Simulation summary

CdTe(110)/HfSe3(001) interface | r²SCAN+rVV10 | separation work 0.21 J/m² | shortest interatomic distance across the interface 3.80 angstrom | interfacial dipole shift 0.09 eV
Cu2HgSiTe4(001)/Li3TaO4(001) interface | r²SCAN+rVV10 | separation work 0.603 J/m² | shortest interatomic distance across the interface 1.95 angstrom | interfacial dipole shift 0.165 eV
Cs2PaF7(001)/cubic C(100) interface | r²SCAN+rVV10 | separation work 0.31 J/m² | shortest interatomic distance across the interface 2.63 angstrom | interfacial dipole shift -0.52 eV
SrPd2(110)/MgAl2O4(110) interface | r²SCAN+rVV10 (remark: this method failed a lab check: work of separation) | separation work 1.71 J/m²
MnO2(100)/TiO2(100) (P42/mnm) interface | r²SCAN+rVV10 | separation work 2.86 J/m² | shortest interatomic distance across the interface 1.89 angstrom | interfacial dipole shift 0.323 eV
Y3TaO7(100)/CuAlS2(110) interface | r²SCAN+rVV10 | separation work 1.02 J/m² | shortest interatomic distance across the interface 1.74 angstrom | interfacial dipole shift -1.93 eV
P-3m1 TiS2(0001) on P-4m2 AlInAs2(112) [zincblende (110)] | r²SCAN+rVV10 | separation work 0.33 J/m² | shortest interatomic distance across the interface 2.31 angstrom | interfacial dipole shift 1.30 eV
P-4m2 AlInAs2(100) [zincblende (110)] on I-42d CdGeAs2(110) | r²SCAN+rVV10 | separation work 1.59 J/m² | shortest interatomic distance across the interface 2.42 angstrom | potential step due to the interface dipole 0.09 eV
PtSb(10-10)/bcc W(110) interface, coincidence cell 2 | r²SCAN+rVV10 | separation work 2.97 J/m² | shortest interatomic distance across the interface 2.60 angstrom | ΔΦ (PtSb relative to W) -0.384 eV
Y2O3(110)/GaO2H(100) interface | r²SCAN+rVV10 | separation work 1.03 J/m² | shortest interatomic distance across the interface 0.97 angstrom | interfacial dipole shift -1.99 eV
Fd-3m LuIr2(111) on Pnnm InS(010) | r²SCAN+rVV10 (remark: this method failed a lab check: work of separation) | separation work 3.08 J/m²
Cu3Al(100)/PrH2(111) interface | r²SCAN+rVV10 | separation work 1.92 J/m² | shortest interatomic distance across the interface 1.76 angstrom | ΔΦ (Cu3Al relative to PrH2) 2.06 eV